Computed values

With r2SCAN+D4, we obtain for orthorhombic HgTe (space group Cmcm, no. 63) a mass density of 9.45 g cm⁻³, a formation energy with respect to competing phases of 176 meV/atom and a DOS at the Fermi level of 0.37 per eV per atom. In the lab, HgTe (F-43m) shows a density of 8.079 g/cm³ (single crystal, 290 K).
With r2SCAN meta-GGA, we obtain for CaSiN2 (space group P3121) a magnetization M of 0.00 μB per atom.
Calculations on tetragonal CsIr$_{2}$As$_{2}$ (space group I4/mmm, no. 139) with r2SCAN+rVV10 yield a width of the spectral range with hyperbolic behavior of 0.23 eV, a chroma √(a*² + b*²) of 4, a L* value of 68, a red–green coordinate a* of -4, a CIELAB b* of -2 and a smallest eigenvalue of the plasma frequency tensor of 1.70 eV.
Calculations on hexagonal LiScSi (space group P$\bar{6}$2m, no. 189) with DFT (PBE) yield a ΔH$_{f}$ of -0.57 eV per atom.
With EAM (force field), we obtain for Co3Ni4Cu3 (space group P3m1) a C$_{44}$ of 51.14 GPa and a Poisson's ratio (Voigt–Reuss–Hill average) of 0.308.
With G0W0 with spin-orbit coupling, we obtain for tetragonal FrIO$_{4}$ (space group I4$_{1}$/a, no. 88) a calculated bandgap energy of 6.10 eV.
Calculations on hexagonal Sc$_{5}$Sn$_{3}$ (space group P6$_{3}$/mcm, no. 193) with r2SCAN meta-GGA yield a mass density of 5.15 g cm⁻³, a formation energy with respect to competing phases of -82 meV/atom, a cohesive energy per atom of 4.49 eV per atom and a DOS at the Fermi level of 0.62 per eV per atom.
With r2SCAN meta-GGA, we obtain for CeRuOs (space group Imma) a magnetization M of 0.00 μB per atom.
With r2SCAN meta-GGA, we obtain for cubic LuAl$_{2}$ (space group Fd$\bar{3}$m, no. 227) (in the YAl$_{2}$ lattice) an intrinsic resistivity at 300 K of 22.9 uOhm cm.
Calculations on tetragonal CsFeF$_{4}$ (space group I$\bar{4}$2m, no. 121) with r2SCAN+U yield a ΔH$_{f}$ of -2.70 eV per atom.
With HSE06 hybrid DFT, we obtain for monoclinic LaAuO$_{3}$ (space group C2/m, no. 12) a calculated bandgap energy of 3.49 eV.
Calculations on Li2TiGeO5 (space group Pmn21) with r2SCAN meta-GGA yield a ΔH$_{f}$ of -2.53 eV per atom.
With r2SCAN+rVV10, we obtain for monoclinic RbMnFeS$_{3}$ (space group C2/c, no. 15) a magnetization M of 0.00 μB per atom.
Calculations on α-ZrSi (space group Pnma, no. 62) ([010], [100] shear strain component = +1.12%) with PET-OMat-S (machine-learned potential) yield a strain-induced change in total energy of 0.915 meV/atom and a tangential stress of 1.484 GPa.
With r2SCAN meta-GGA, we obtain for RbKTa2O6 (space group R3m) a magnetization M of 0.00 μB per atom.
With perturbation theory (r2SCAN), we obtain for monoclinic LaInI$_{4}$ (space group C2/m, no. 12) a high-frequency dielectric constant ε$_{∞}$ used in the AMSET calculation of 4.5.